Sc-Mg-Pd-Zn compound Sc₂MgPd₄Zn (space group #166) by r²SCAN → convex hull distance ΔE_hull 11 meV per atom, E_coh 4.26 eV per atom, density of states at the Fermi level 0.57 per eV per atom, bare linear specific-heat coefficient γ_b 10.72 mJ/(mol K²), calculated density 7.71 g cm⁻³
Ba-Ca-Mg compound Ba₂CaMg (space group #99) by r²SCAN → convex hull distance ΔE_hull 30 meV per atom, E_coh 1.99 eV per atom, density of states at the Fermi level 0.73 per eV per atom, bare linear specific-heat coefficient γ_b 6.84 mJ/(mol K²), calculated density 2.89 g cm⁻³
Ni12GaSb3 (space group P4/mmm) by r²SCAN → convex hull distance ΔE_hull 21 meV per atom, E_coh 4.29 eV per atom, density of states at the Fermi level 0.54 per eV per atom, bare linear specific-heat coefficient γ_b 20.2 mJ/(mol K²), calculated density 9.71 g cm⁻³, formation energy with SOC -0.141 eV per atom
CuAuZn5 (space group Imma) by r²SCAN → convex hull distance ΔE_hull 50 meV per atom, E_coh 2.20 eV per atom, density of states at the Fermi level 0.21 per eV per atom, bare linear specific-heat coefficient γ_b 3.50 mJ/(mol K²), calculated density 9.36 g cm⁻³, formation energy with SOC -0.108 eV per atom